Computed values

Compound	Space group	Theory	Result
Sr2AgAu6Al	C2/m	DFT-r2SCAN	resistivity × MFP, worst axis 31.8 ×10⁻¹⁶ Ω m²
ScInAl2	P4/mmm	DFT-r2SCAN	resistivity × MFP, worst axis 15.2 ×10⁻¹⁶ Ω m²
RhTi₂Si₂	No. 12	DFT-r2SCAN	resistivity × MFP, worst axis 24.2 ×10⁻¹⁶ Ω m²
NbV2WMo5	Cmc21	DFT-r2SCAN	resistivity × MFP, worst axis 10.3 ×10⁻¹⁶ Ω m²
Ga₃IrZr₂	No. 8	DFT-r2SCAN	resistivity × MFP, worst axis 23.0 ×10⁻¹⁶ Ω m²
AlGa₆Y	No. 123	DFT-r2SCAN	resistivity × MFP, worst axis 12.0 ×10⁻¹⁶ Ω m²
MnAsSe	No. 31	DFT-r2SCAN	resistivity × MFP, worst axis 40.8 ×10⁻¹⁶ Ω m²
AgPdLaGe₂	No. 119	DFT-r2SCAN	resistivity × MFP, worst axis 17.9 ×10⁻¹⁶ Ω m²
ZnCa₂Ba	No. 139	DFT-r2SCAN	resistivity × MFP, worst axis 36.1 ×10⁻¹⁶ Ω m²
DyFe2B2	I4/mmm	DFT-r2SCAN	resistivity × MFP, worst axis 19.6 ×10⁻¹⁶ Ω m²; degree of spin polarization of the current 74 %
CuTi₆C₄	No. 63	DFT-r2SCAN	resistivity × MFP, worst axis 41.7 ×10⁻¹⁶ Ω m²
Y₈Si₃PTe₃	No. 166	r2SCAN+rVV10	resistivity × MFP, worst axis 60.8 ×10⁻¹⁶ Ω m²
WPd6Ag	P4/mmm	DFT-r2SCAN	resistivity × MFP, worst axis 85.8 ×10⁻¹⁶ Ω m²
Mg₄LaSr₃	No. 123	DFT-r2SCAN	resistivity × MFP, worst axis 36.9 ×10⁻¹⁶ Ω m²; degree of spin polarization of the current -15 %
Au₂CeNaP₂	No. 164	DFT-r2SCAN	resistivity × MFP, worst axis 217 ×10⁻¹⁶ Ω m²; degree of spin polarization of the current -28 %
GaRhY	No. 62	DFT-r2SCAN	resistivity × MFP, worst axis 50.8 ×10⁻¹⁶ Ω m²